Computed values

BaNbSbO6 (P-31c) by DFT-r2SCAN -> ratio of bulk modulus to shear modulus 2.42, speed of sound (longitudinal) 5.23 km/s, speed of sound (transverse waves) 2.70 km/s, mean acoustic wave velocity 3.02 km/s, Debye temperature (Θ_D) 358 K, lower limit of lattice thermal conductivity 0.94 W/m·K
(112̄0) Pb₃Zr₅ surface (P6₃/mcm) by DFT-r2SCAN -> surface energy γ 1.42 J/m^2